DFT results

vdW-DF predicts that CaZn3O4 [P1] has a conventional cell volume (8 atoms) of 113.1 Å³ and a volume per atom of 14.13 Å³.
r2SCAN+U gives CuMnO3 [P1] a conventional cell volume of 186.2 Å³, a number of atoms in the cell of 20 and a volume per atom of 9.310 Å³.
SG4 predicts that Sc4Cu5Ag [Amm2] has a conventional cell volume (Z = 2) of 321.6 Å³.
DFT (r2SCAN) gives CaScPd2 [Fm-3m] a conventional cell volume of 309.8 Å³ and a number of atoms in the cell of 16.
hybrid DFT (HSE06) predicts that TaNi4 [I4/m] has a conventional cell volume (Z = 2) of 117.0 Å³.
DFT (r2SCAN) predicts that stannite-type Cu2CdGeTe4 has a conventional cell volume of 458.4 Å³, a number of formula units Z of 2 and a volume per atom of 28.65 Å³.
DFT (r2SCAN) gives LiCaP [P-6m2] a conventional cell volume (Z = 1) of 59.61 Å³.
HSE12s gives MgRh4Zn2Ge [P4/mmm] a conventional cell volume of 108.0 Å³ and a number of formula units Z of 1.
DFT-PBEsol gives Ca4Cu2SbAsBi2 [Cm] a conventional cell volume (20 atoms) of 516.5 Å³ and a volume per atom of 25.82 Å³.
DFT (r2SCAN) predicts that Nd2Ta3Si4 [P21/c] has a conventional cell volume (Z = 2) of 335.2 Å³.
PET-OMat-S (machine-learned potential) predicts that ZrFe6Si6 [P6/mmm] has a conventional cell volume (13 atoms) of 160.4 Å³.
DFT (r2SCAN) predicts that LiFeCr2O8 [P-4] has a conventional cell volume of 239.3 Å³ and a number of formula units Z of 1.
r2SCAN+rVV10 gives La2FeS4 [P2/c] a conventional cell volume (Z = 2) of 342.7 Å³.
r2SCAN+rVV10+SOC gives Pb2TeI2 [R-3m] a conventional cell volume (hexagonal axes, 15 atoms) of 583.5 Å³.
DFT-PBEsol gives ZrSiO4 [P2] a conventional cell volume (18 atoms) of 282.0 Å³ and a volume per atom of 15.67 Å³.
WC gives HfSiC2 [P63mc] a conventional cell volume of 105.3 Å³ and a number of atoms in the cell of 8.
PBEsol+D3 predicts that Mg5ZnO6 [Cmmm] has a conventional cell volume of 224.5 Å³ and a number of atoms in the cell of 24.
DFT (r2SCAN) predicts that Ti2TcSi6 [C222] has a conventional cell volume (18 atoms) of 242.3 Å³.
DFT (r2SCAN) predicts that BaGa2Al4 [Cmmm] has a conventional cell volume of 294.9 Å³, a number of formula units Z of 2 and a volume per atom of 21.07 Å³.
DFT (r2SCAN) gives Cs2Na2STe [P4mm] a conventional cell volume of 211.9 Å³ and a number of formula units Z of 1.
rev-vdW-DF2 predicts that TaMo3S8 [Imm2] has a conventional cell volume of 435.3 Å³ and a number of formula units Z of 2.
DFT (r2SCAN) gives B2 RuAl [Pm-3m] a conventional cell volume (Z = 1) of 26.52 Å³.
hybrid DFT (HSE06) predicts that TiNH [F-43m] has a conventional cell volume (12 atoms) of 99.66 Å³.
DFT (LDA) predicts that Cs2Li4Br5Cl [I-42m] has a conventional cell volume of 632.1 Å³ and a number of formula units Z of 2.